Calculated properties

Be interstitial migration in diamond-cubic C (doubly positive) was studied in CCSD(T) embedded in RPA+, where its three-dimensional diffusion barrier equals 1.41 eV.